{"compound": "monoclinic Mn1 Rb1 Se2 Tl1", "space_group": "C2/m, No. 12", "method": "r2SCAN+rVV10", "calculated smallest valence-to-conduction band separation at the same k-point [eV]": 1.82, "calculated E_g (with SOC) [eV]": 1.64}
{"compound": "hexagonal Br9 Cr2 Cs3", "space_group": "P63/mmc, No. 194", "method": "HSE", "calculated smallest valence-to-conduction band separation at the same k-point [eV]": 3.03}
{"compound": "rhombohedral F2 I1 K1", "space_group": "R-3m, No. 166", "method": "r²SCAN", "calculated smallest valence-to-conduction band separation at the same k-point [eV]": 2.18, "calculated E_g (with SOC) [eV]": 1.85}
{"compound": "rhombohedral Mg1 O3 Pd1", "space_group": "R3c, No. 161", "method": "r²SCAN", "calculated smallest valence-to-conduction band separation at the same k-point [eV]": 1.02}
{"compound": "Mg3CdPo4", "space_group": "P-43m", "method": "HSE", "calculated smallest valence-to-conduction band separation at the same k-point [eV]": 1.42, "calculated E_g (with SOC) [eV]": 0.61, "calculated E_g^dir (with SOC) [eV]": 0.61}
{"compound": "K3EuF7", "space_group": "Cm", "method": "HSE", "calculated smallest valence-to-conduction band separation at the same k-point [eV]": 1.22}
{"compound": "rhombohedral Ba1 Na2 O7 P2", "space_group": "R32, No. 155", "method": "HSE", "calculated smallest valence-to-conduction band separation at the same k-point [eV]": 5.95, "calculated E_g (with SOC) [eV]": 5.79}
{"compound": "monoclinic Ba2 La1 O6 Ta1", "space_group": "C2/m, No. 12", "method": "GW (G₀W₀@r2SCAN)", "calculated smallest valence-to-conduction band separation at the same k-point [eV]": 5.67, "VBM quasiparticle weight Z": 0.76, "CBM quasiparticle weight Z": 0.82, "calculated E_g (with SOC) [eV]": 5.54, "calculated E_g^dir (with SOC) [eV]": 5.67}